Co(0001) on IrO₂(110) by r2SCAN+rVV10 (remark: this method failed its lab check) → interface separation energy 2.97 J m⁻², interfacial work of adhesion (bounded above by 2γ of the metal) 2.97 J m⁻², Young–Dupré contact angle 80 deg
cubic Co(100) grown on cubic NaCl(100) by r2SCAN+rVV10 (remark: this method failed a lab check: work of separation) → work of separation per unit area 0.421 J m⁻²
TiN(001) on V-ended V₃Si(111) by r2SCAN+rVV10 → interface separation energy 2.89 J m⁻², interfacial work of adhesion (bounded above by 2γ of the metal) 2.89 J m⁻², Young–Dupré contact angle 52 deg, vertical distance across the interface 1.81 Å
cubic Nb(110) grown on cubic TiCoSb(110) by r2SCAN+rVV10 (remark: this method failed a lab check: work of separation) → work of separation per unit area 3.61 J m⁻²